First-principles data

Compound; Symmetry; System; Method; Result; observed
Ca4PH3I2; R-3m; -; DFT (r2SCAN); "density 3.38 g/cc; energy above the convex hull of competing phases 38 meV per atom; cohesive energy per atom 3.33 eV per atom"; -
PbLaCuS3; Pnma; -; r²SCAN+rVV10; "density 6.39 g/cc; energy above the convex hull of competing phases 7 meV per atom; cohesive energy per atom 4.79 eV per atom"; PbLaCuS3 (orthorhombic): density = 6.341 g/cm³ (single crystal, calculated from X-ray cell)
Ba3Si6O12N2; P-3; -; r²SCAN+rVV10; "density 4.25 g/cc; energy above the convex hull of competing phases -21 meV per atom; cohesive energy per atom 6.44 eV per atom"; -
CaMgS2; P4/mmm; -; DFT (PBEsol); "density 2.653 g/cc; ⟨dNN⟩ 2.719 Å; Ca–neighbour distance averaged over the 6 closest atoms 2.719 Å; Mg–neighbour distance averaged over the 6 closest atoms 2.719 Å"; -
AgMoO2(AsO4); Pnma; -; DFT (r2SCAN); "density 5.26 g/cc; energy above the convex hull of competing phases 5 meV per atom; cohesive energy per atom 4.62 eV per atom"; -
ZnMoO3(TeO3); R3; -; DFT (r2SCAN); "density 4.90 g/cc; cohesive energy per atom 4.54 eV per atom"; ZnMoO3(TeO3) (orthorhombic, P21212): density = 5.412 g/cm³ (from X-ray cell)
AlPO4; I23; -; DFT (r2SCAN); "density 1.42 g/cc; energy above the convex hull of competing phases 23 meV per atom; cohesive energy per atom 5.89 eV per atom"; AlPO4 (berlinite, hexagonal, P3121): density = 2.618 g/cm³ (X-ray)
K3PO4; Cmc21; -; DFT (PBE); "density 2.49 g/cc; energy above the convex hull of competing phases 28 meV per atom; cohesive energy per atom 4.48 eV per atom"; K3PO4 (orthorhombic, Pnma): density = 2.56 g/cm³ (given as specific gravity)
Cs2Au2Cl5; Cmmm; -; rev-vdW-DF2; "density 4.75 g/cc; energy above the convex hull of competing phases 30 meV per atom; density of states at the Fermi level 0.06 per eV per atom"; -
SrTiCl6; P-1; -; r²SCAN+rVV10; "density 2.70 g/cc; energy above the convex hull of competing phases 37 meV per atom; cohesive energy per atom 4.09 eV per atom"; -
CsCl-type LaHg; Pm-3m; -; DFT (r2SCAN); "density 9.53 g/cc; energy above the convex hull of competing phases -36 meV per atom; cohesive energy per atom 2.78 eV per atom; density of states at the Fermi level 1.06 per eV per atom"; -
NiMn2O4; Imma; -; r²SCAN+U; density 5.21 g/cc; -
HfSiS4; C2/m; -; r²SCAN+rVV10; "density 4.09 g/cc; energy above the convex hull of competing phases 64 meV per atom; cohesive energy per atom 5.18 eV per atom"; -
NaFeN; P42/mmc; -; DFT (r2SCAN); "density 3.67 g/cc; cohesive energy per atom 3.47 eV per atom; density of states at the Fermi level 0.666 per eV per atom"; -
TaTiC2; P4/mmm; -; DFT (PBEsol); "density 10.02 g/cc; ⟨dNN⟩ 2.183 Å; cell length a 3.099 Å; c 4.366 Å; mean Ti-site bond distance (CN = 6) 2.188 Å"; -
Li2CaI4; I-4; -; r²SCAN+rVV10; "density 3.44 g/cc; energy above the convex hull of competing phases 104 meV per atom; cohesive energy per atom 3.08 eV per atom"; -
NaMnGe2O6; C2/c; -; DFT (r2SCAN); "density 4.57 g/cc; energy above the convex hull of competing phases 4 meV per atom; cohesive energy per atom 4.85 eV per atom"; -
Rb2CuAuSe4; P42/mnm; -; DFT (r2SCAN); "density 5.32 g/cc; energy above the convex hull of competing phases 23 meV per atom"; -
AuGa2; Fm-3m; uniaxially strained by -1.2% along [001]; DFT (PBEsol); "density 9.927 g/cc; ⟨dNN⟩ 2.634 Å; shortest Ga nearest-neighbour distance 2.634 Å; longest Ga–neighbour distance in the first coordination sphere 2.634 Å; average strain perpendicular to the loading direction 0.544 %"; -
H2Br3; P-1; -; r²SCAN+rVV10; "density 3.34 g/cc; energy above the convex hull of competing phases 17 meV per atom; cohesive energy per atom 2.02 eV per atom"; -
Ca2InSbTe4; Cmmm; -; r²SCAN+rVV10; "density 5.37 g/cc; energy above the convex hull of competing phases 58 meV per atom; cohesive energy per atom 3.54 eV per atom; density of states at the Fermi level 0.00 per eV per atom"; -
Sr3Mn2N4; C2; -; r²SCAN+rVV10; "density 5.20 g/cc; cohesive energy per atom 4.36 eV per atom; density of states at the Fermi level 0.088 per eV per atom"; -
Y2ReTc3; P63/mmc; -; DFT (r2SCAN); "density 9.90 g/cc; energy above the convex hull of competing phases 10 meV per atom; cohesive energy per atom 5.94 eV per atom; density of states at the Fermi level 1.05 per eV per atom"; -
KCu4AsS4; P21; -; DFT (PBE); "density 4.12 g/cc; energy above the convex hull of competing phases 18 meV per atom; cohesive energy per atom 3.40 eV per atom"; -
Ca2GaSi; Amm2; -; DFT (r2SCAN); "density 2.96 g/cc; energy above the convex hull of competing phases -18 meV per atom; cohesive energy per atom 3.52 eV per atom; density of states at the Fermi level 0.28 per eV per atom"; -
KSrP; Pnma; -; DFT (r2SCAN); "density 2.73 g/cc; energy above the convex hull of competing phases -57 meV per atom; cohesive energy per atom 2.93 eV per atom"; -
AgO; Pm-3n; -; DFT (r2SCAN); "density 7.91 g/cc; energy above the convex hull of competing phases 37 meV per atom; cohesive energy per atom 2.97 eV per atom; density of states at the Fermi level 0.66 per eV per atom"; AgO (P21/c): density = 7.5 g/cm³ (298 K)
SrRh2Sb2; I4/mmm; -; DFT (r2SCAN); "density 7.80 g/cc; cohesive energy per atom 4.29 eV per atom; density of states at the Fermi level 0.64 per eV per atom"; -
Na2SrTa2O7; I4mm; -; DFT (r2SCAN); "density 6.33 g/cc; cohesive energy per atom 6.24 eV per atom"; -
La2RhAs2; P63/mmc; -; DFT (r2SCAN); "density 7.03 g/cc; energy above the convex hull of competing phases 48 meV per atom; cohesive energy per atom 5.27 eV per atom; density of states at the Fermi level 0.68 per eV per atom"; -
FeCo2Rh; Fm-3m; -; DFT (r2SCAN); "density 9.39 g/cc; energy above the convex hull of competing phases 52 meV per atom; cohesive energy per atom 4.96 eV per atom; density of states at the Fermi level 0.86 per eV per atom"; -
KNb3S6; P-3m1; -; DFT (r2SCAN); "density 3.50 g/cc; energy above the convex hull of competing phases 39 meV per atom; cohesive energy per atom 5.15 eV per atom; density of states at the Fermi level 0.39 per eV per atom"; -